RbTlNiCl6 (P312) by HSE06 => calculated band gap Eg 3.5 eV
AgBi2SbO6 (R3, rhombohedral) by HSE06 => calculated band gap Eg 3.9 eV